Calculated properties

Compound	Space group	Theory	Lowest optical phonon frequency at Γ (imaginary shown as negative) [cm^-1]	α_V/3 (300 K) [ppm/K]	Linear thermal expansion coefficient perpendicular to the c axis at room temperature [ppm/K]	Linear thermal expansion coefficient parallel to the c axis at room temperature [ppm/K]	Mean Gruneisen parameter ⟨γ⟩ (300 K)	Isobaric heat capacity C_p at room temperature [J/(mol K)]
ScAu2	I4/mmm	PET-OMAD-S (machine-learned potential)	98.13	12.51	12.38	12.77	2.144	73.68